## CoAlW₂O₈ in P1̄
r2SCAN+U results
volume scaling exponent of the magnetic moment: 0.26
incompressibility K: 190 GPa

## C₈H₅NO₂ in P1̄
r2SCAN+rVV10 results
stiffness matrix element C44: 10.2 GPa
stiffness matrix element C55: 10.2 GPa
stiffness matrix element C66: 4.8 GPa
stiffness matrix element C14: -2.4 GPa
stiffness matrix element C15: -1.2 GPa
stiffness matrix element C16: 1.3 GPa

## Sc₂ZnAl in P4/mmm, +3% (110) biaxial strain, out-of-plane dimension fixed
PET-OMAD-S (machine-learned potential) results
elastic strain energy: 18.07 meV/atom
mean in-plane stress σ_∥ (positive = tensile): 4.898 GPa

## BaAg₂SnSe₂S₂ in C2
r2SCAN + spin-orbit coupling results
remark: The undoped crystal's own electrons and holes change the coefficient by 10 μV/K or more up to 10¹⁸ per cm³ at 900 K, and the second set's often at heavier doping and lower temperature too. Those values hang on the gap, and on giving electrons and holes the same relaxation time. r2SCAN usually makes a gap too narrow. HSE06 gives these bands a gap of 1.10 eV
intrinsic σ/τ at 300 K: 9.7e-06 ×10¹⁸ per Ω m s
intrinsic σ/τ at 600 K: 0.0082 ×10¹⁸ per Ω m s
intrinsic σ/τ at 900 K: 0.098 ×10¹⁸ per Ω m s

## BaMgSi₃ in I4̄m2
PET-OMAD-S (machine-learned potential) results
remark: doubtful: it relaxed to a cell whose proportions differ from the given one's by over 8%
E_form: -0.2 eV per atom

## Fe₆Ga in R3̄m
GGA-PBEsol results
minority-spin electron-phonon coupling constant λ: 0.48
transport EPC parameter in the minority spin channel: 0.48

## Zr4C3Cl2 in P-3m1
r²SCAN results
plasma frequency anisotropy ω_p,mid/ω_p,max along the principal axes: 1
α_sol (flat surface): 57 %
light transmittance τ_v of a layer of thickness 200 nm under daylight illumination: 1 %
−ε_1/ε_2 at 555 nm: 0.00
reflectivity at 555 nm: 28 %
polarization contrast in reflectance at 555 nm: 24 points

## CoGaTeO₆ in C2/c
r2SCAN+U results
effective mass of holes at 10° to the c-axis: 2.4 m0
hole mass 10° off the bc-plane normal: 7.7 m0
b-axis hole effective mass: 8.6 m0

## SrPbHf₂O₆ in Imm2, neutral V_{O} (site 2 of 3), 30 atoms per supercell
r2SCAN-L results
calculated widest gap in the density of states around E_F: 1.727 eV
calculated energy gap between occupied and unoccupied states: 1.210 eV

## Ca₂Nb₂O₇ in C2/m
rSCAN results
remark: doubtful
harmonic mean of the directional hole effective masses: 1.855 m0

## Mg₂(BO₃)F in Pnma
r²SCAN results
shear modulus μ: 65 GPa
modulus of elasticity: 167 GPa

## 10H-SiC in P3m1, vanadium on the silicon site, crystallographic site 1c: x/a = 2/3, y/b = 1/3, z/c = 0.7
HSE results
trap level E_t − E_v (0/+1): 1.14 eV
trap depth E_c − E_t (0/+1): 1.76 eV
trap level E_t − E_v (-1/0): 2.17 eV
trap depth E_c − E_t (-1/0): 0.73 eV
lab value: SiC (4H, P63mc): defect level below the conduction band 0.97 eV (for V, acceptor, V4+/V3+, radiotracer DLTS); SiC (6H, P63mc): defect level above the valence band 1.6 eV (single crystal, for V, donor, quasi-cubic Si sites, photo-ESR), defect level below the conduction band 1.53 eV (single crystal, for V, donor, tentative identification, thermal activation energy, DLTS), defect level above the valence band 2.4 eV (for V, acceptor)

## inverse perovskite Sr₃PbO
r2SCAN + spin-orbit coupling results
remark: The undoped crystal's own electrons and holes change the coefficient by 10 μV/K or more up to 10¹⁹ per cm³ at 300 K, up to 10¹⁹ at 600 K and up to 10²⁰ at 900 K, and the second set's often at heavier doping and lower temperature too. Those values hang on the gap, and on giving electrons and holes the same relaxation time. r2SCAN usually makes a gap too narrow. HSE06 gives these bands a gap of 0.02 eV
thermoelectric power of the undoped crystal at 300 K with density-of-states scattering: 17 uV/K
thermoelectric power of the undoped crystal at 600 K with density-of-states scattering: 49 uV/K
thermoelectric power of the undoped crystal at 900 K with density-of-states scattering: 56 uV/K

## MgY₂F₈(001) in C2/m, 8.6 Å thin film
HISS results
calculated band gap: 9.5 eV

## Sr₄Cu₂O₇ in P2₁/c, C_{O}, 4e site (0.0, 0.51, 0.77), in equilibrium with the decomposition products of the host
r2SCAN with HSE06 band edges results
remark: further charges may be stable
energy of defect formation with the Fermi level at the gap centre: 6.96 eV

## BaMoO₄ in I4₁/amd
r²SCAN results
electron effective mass for density of states calculations: 1.1 m0
effective density of states for electrons at T = 300 K: 3.1e+19 per cm³
energy separation between the two lowest conduction bands: 0.63 eV
valence-band hole effective mass: 4.0 m0
hole DOS mass m_dh: 13 m0
N_v at 300 K: 1.2e+21 per cm³

## C₁₆H₂₁AlClN in P1̄
r2SCAN+rVV10 results
E_form: -0.1 eV per atom

## Ca2AlTaO6 in P21/c
HSE results
calculated band gap: 5.9 eV

## CaIr2Si2 in P4/nmm
r²SCAN results
remark: metallic, and in good metals electrons carry most of the heat
bulk-to-shear modulus ratio: 2.97
longitudinal sound velocity v_L: 5.01 km s⁻¹
shear wave velocity: 2.41 km s⁻¹
average sound speed v_avg: 2.71 km s⁻¹
Debye temperature: 316 K
minimum lattice thermal conductivity: 0.84 W/(m K)

## LaNi₂As₂ in P4/nmm
r²SCAN results
bulk resistivity at room temperature: 48 μΩ-cm

## Ti₂Sn in P6₃/mmc, ε_biax = -1.2% in the (101̄0) plane
GGA-PBEsol results
electronic density of states near the Fermi level (within about 0.2 eV): 0.590 states/eV per atom
elastic strain energy: 3.947 meV/atom
mean in-plane stress σ_∥ (positive = tensile): -3.006 GPa

## Mg2In in P-62m
r²SCAN results
shear modulus μ: 10.6 GPa
modulus of elasticity: 29.5 GPa
Poisson ratio: 0.39
calculated density: 4.00 g/cm3
incompressibility K: 45.6 GPa
universal elastic anisotropy index: 0.23

## Nb₆PdPt in Pm3̄
PET-OMAD-S (machine-learned potential) results
polycrystalline shear modulus in the Voigt-Reuss-Hill approximation: 72.05 GPa
polycrystalline Young's modulus (Hill): 191.6 GPa
max. Γ phonon freq. (computed cell): 253.4 1/cm
ΔH_mix relative to Nb₃Pt (Pm3̄n) and Nb₃Pd (Pm3̄n): -1.016 meV/atom
ν_H: 0.330
polycrystalline longitudinal sound velocity: 5.185 km s⁻¹

## In2AlCrO6 in R3
HSE results
maximum magnitude of the atomic-sphere moment μ(Cr): 2.46 μB